Computed values

formula, symmetry, functional, computed electronic band gap [eV]
monoclinic IrZnSr3O6, #15, r²SCAN, 0.15